Simulation summary

formula & symmetry & observed & method & remark & result \\
\hline
Ag4HfF10 & I4/m & - & r2SCAN & has imaginary modes; may be too low, without LO-TO splitting & maximum phonon frequency 526 cm⁻¹ \\
Cu$_{2}$Tm$_{2}$O$_{5}$ & Pna2$_{1}$ & - & r2SCAN & - & maximum phonon frequency 647 cm⁻¹; maximum ω$_{LO}$(Γ) 643 cm⁻¹; mean phonon frequency 312 cm⁻¹; first-moment Debye temperature 599 K; width of the widest forbidden frequency range between phonon bands 26 cm⁻¹; phonon zero-point energy E$_{ZP}$ 58.0 meV per atom \\
Mn$_{8}$CaS$_{16}$ & P-3m1 & - & r²SCAN+rVV10 & - & maximum phonon frequency 379 cm⁻¹; mean phonon frequency 228 cm⁻¹; first-moment Debye temperature 438 K; width of the widest forbidden frequency range between phonon bands 0 cm⁻¹; phonon zero-point energy E$_{ZP}$ 42.4 meV per atom; isochoric specific heat capacity (298 K) 0.563 J/g·K \\
rammelsbergite (NiAs2) & Pnnm & - & r2SCAN & - & maximum phonon frequency 293 cm⁻¹; mean phonon frequency 198 cm⁻¹; first-moment Debye temperature 380 K; width of the widest forbidden frequency range between phonon bands 0 cm⁻¹; phonon zero-point energy E$_{ZP}$ 36.8 meV per atom; isochoric specific heat capacity (298 K) 0.331 J/g·K \\
Li2O & Fm-3m & - & r2SCAN & - & maximum phonon frequency 745 cm⁻¹; maximum ω$_{LO}$(Γ) 734 cm⁻¹; mean phonon frequency 445 cm⁻¹; first-moment Debye temperature 854 K; width of the widest forbidden frequency range between phonon bands 0 cm⁻¹; phonon zero-point energy E$_{ZP}$ 82.8 meV per atom \\
Ru$_{2}$SrP$_{2}$ & I4/mmm & - & r2SCAN & - & maximum phonon frequency 409 cm⁻¹; mean phonon frequency 229 cm⁻¹; first-moment Debye temperature 440 K; width of the widest forbidden frequency range between phonon bands 77 cm⁻¹; phonon zero-point energy E$_{ZP}$ 42.6 meV per atom; isochoric specific heat capacity (298 K) 0.314 J/g·K \\
FeCu$_{4}$Ge$_{2}$S$_{7}$ & C2 & - & r2SCAN & - & maximum phonon frequency 399 cm⁻¹; maximum ω$_{LO}$(Γ) 394 cm⁻¹; mean phonon frequency 212 cm⁻¹; first-moment Debye temperature 406 K; width of the widest forbidden frequency range between phonon bands 61 cm⁻¹; phonon zero-point energy E$_{ZP}$ 39.4 meV per atom \\
Al$_{4}$Sc$_{2}$Sr$_{6}$O$_{15}$ & C2 & - & r2SCAN & - & maximum phonon frequency 963 cm⁻¹; maximum ω$_{LO}$(Γ) 962 cm⁻¹; mean phonon frequency 353 cm⁻¹; first-moment Debye temperature 678 K; width of the widest forbidden frequency range between phonon bands 98 cm⁻¹; phonon zero-point energy E$_{ZP}$ 65.7 meV per atom \\
RhTbSr$_{3}$O$_{6}$ & R-3c & - & r2SCAN & - & maximum phonon frequency 595 cm⁻¹; maximum ω$_{LO}$(Γ) 595 cm⁻¹; mean phonon frequency 287 cm⁻¹; first-moment Debye temperature 551 K; width of the widest forbidden frequency range between phonon bands 12 cm⁻¹; phonon zero-point energy E$_{ZP}$ 53.4 meV per atom \\
C$_{4}$H$_{14}$Al$_{2}$N$_{2}$O$_{10}$P$_{2}$ & P2$_{1}$/c & - & r²SCAN+rVV10 & - & maximum phonon frequency 3800 cm⁻¹; mean phonon frequency 1076 cm⁻¹; first-moment Debye temperature 2064 K; width of the widest forbidden frequency range between phonon bands 1037 cm⁻¹; phonon zero-point energy E$_{ZP}$ 200.1 meV per atom; isochoric specific heat capacity (298 K) 0.931 J/g·K \\
monoclinic InSe & C2/m & InSe (hexagonal): Debye temperature = 190 K & r²SCAN+rVV10 & - & maximum phonon frequency 227 cm⁻¹; mean phonon frequency 126 cm⁻¹; first-moment Debye temperature 242 K; width of the widest forbidden frequency range between phonon bands 9 cm⁻¹; phonon zero-point energy E$_{ZP}$ 23.5 meV per atom; isochoric specific heat capacity (298 K) 0.248 J/g·K \\
Cd$_{2}$Ba$_{5}$Sb$_{4}$O$_{2}$ & C2/m & - & r²SCAN+rVV10 & has imaginary modes; may be too low, without LO-TO splitting & maximum phonon frequency 331 cm⁻¹ \\